Ti2AlN MAX phase(10-10) (film 12.8 angstroms in thickness) was studied in HSE06, where its electron work function equals 3.8 eV.